When triclinic C13H7CdNO5 (space group No. 2) is calculated with HSE06, the calculated smallest direct gap is 4.00 eV and the calculated fundamental gap including spin–orbit effects is 3.97 eV. We ran r2SCAN on WTa<sub>2</sub> (space group C2/m) and found that its single-crystal elastic constant C44 is 63.2 GPa, its single-crystal elastic constant C55 is 74.0 GPa, its single-crystal elastic constant C66 is 69.4 GPa, its single-crystal elastic constant C15 is 4.8 GPa, its single-crystal elastic constant C25 is 6.3 GPa and its single-crystal elastic constant C35 is 0.0 GPa. When C<sub>15</sub>H<sub>15</sub>NO<sub>2</sub> (space group P-1) is calculated with r²SCAN+rVV10, the effective mass of electrons at an angle of 7° to [011] is 2.9 m0, the m<sub>n</sub>* at 17° to the bc-plane normal is 5.0 m0 and the effective mass of electrons at an angle of 19° to [01−1] is 31 m0. When C<sub>18</sub>H<sub>17</sub>IO<sub>3</sub> (space group P2<sub>1</sub>) is calculated with r²SCAN+rVV10, the calculated electronic band gap is 1.9 eV. When Zn<sub>2</sub>ScY<sub>3</sub> (space group Pmc2<sub>1</sub>) is calculated with r2SCAN, the single-crystal elastic constant C11 is 102 GPa, the single-crystal elastic constant C12 is 31.2 GPa, the single-crystal elastic constant C13 is 40.4 GPa, the single-crystal elastic constant C22 is 103 GPa, the single-crystal elastic constant C23 is 41.8 GPa and the single-crystal elastic constant C33 is 86.1 GPa. We ran HSE06 on TlLiCl<sub>4</sub> (space group C2/m) and found that its calculated smallest direct gap is 3.30 eV, its calculated fundamental gap including spin–orbit effects is 3.25 eV and its calculated SOC-corrected minimum direct gap is 3.31 eV. When C<sub>18</sub>H<sub>10</sub>N<sub>4</sub> (space group C2/c) is calculated with r²SCAN+rVV10 shifted to the HSE06 gap, the absorption threshold for vertical transitions at α = 1 μm⁻¹ is 4.05 eV, the calculated absorption threshold measured from the band-gap energy is 0.13 eV, the absorption threshold for vertical transitions at α = 10 μm⁻¹ is 4.23 eV, the direct contribution to the absorption coefficient at 589 nm is 0.00 per μm and the maximum theoretical PV efficiency for a 0.5-micrometer-thick absorber (direct absorption only) is 0.0 %. When beta-Ti3Au (space group Pm-3n) is calculated with PET-OMAD-S (machine-learned potential), the formation energy per atom is -0.4 eV/atom. When tetragonal ordered Rb0.5Na0.5MgSb (space group No. 99) is calculated with PBEsol, the lowest ω<sub>opt</sub>(Γ) (< 0 if imaginary) is 66.73 cm^-1. We ran r²SCAN with HSE06 band edges on Mg<sub>Cu</sub> in HfCu<sub>2</sub>Te<sub>3</sub> (space group C2/m) (4i Wyckoff site with reduced coordinates (0.05, 0, 0.15)) and found that its (0/+1) thermodynamic transition level above the valence band edge is 0.49 eV and its (0/+1) thermodynamic transition level below the conduction band edge is 0.06 eV. We ran r2SCAN on a (110)-oriented surface of CuPd<sub>2</sub>Mg (space group Fm-3m) (outermost layer CuPd2Mg, subsurface CuPd2Mg) and found that its work function φ is 4.2 eV. We ran r²SCAN+rVV10 on Zr<sub>3</sub>O (10-11) on a tetragonal YSi<sub>2</sub> (001) substrate and found that its W<sub>sep</sub> is 3.31 J/m^2, its minimum distance across the interface d<sub>min</sub> is 2.60 Å and its contact potential V<sub>c</sub> is -1.35 eV.